Simulation summary

[PET-OMat-S (machine-learned potential)] Zr3RhCo2Ga3 (P-62m): cell volume V (9 atoms) = 145.3 Å³, volume per atom = 16.15 Å³
[OFR2] Ag2ZnIn (Fmmm): unit-cell volume (16 atoms) = 278.0 Å³
[r²SCAN+D3(BJ)] SnCdO2 (P4mm, #99): unit cell volume (Z = 1) = 66.78 Å³, volume per atom = 16.69 Å³
[r²SCAN+rVV10] MgCd2Se2S (Cmc21): unit-cell volume = 632.2 Å³, number of atoms in the cell = 24
[r²SCAN+rVV10] Ir3In (I4/mmm): unit cell volume (8 atoms) = 123.0 Å³
[GFN1-xTB (tight binding)] CoNi4Si10 (R-3m): unit-cell volume (hexagonal axes, 45 atoms) = 658.0 Å³
[PET-OMAD-S (machine-learned potential)] rock-salt molybdenum mononitride: cell volume (8 atoms) = 79.15 Å³, volume per atom = 9.894 Å³
[r²SCAN+U] TaNi16Sr15O48 (P1, #1): volume of the unit cell = 973.6 Å³, number of formula units Z = 1
[r²SCAN+rVV10] HgP2N4 (Ama2): unit cell volume = 317.5 Å³, number of atoms in the cell = 28
[r²SCAN+rVV10] SnZrRb2S4 (C2/c, #15): volume of the unit cell (32 atoms) = 841.0 Å³, volume per atom = 26.28 Å³
[PBEsol] CaBi2 (Cmcm): unit-cell volume = 357.8 Å³, number of atoms in the cell = 12
[PBE] Ni2Hg3Sb3 (Pn-3m, #224): cell volume (16 atoms) = 345.0 Å³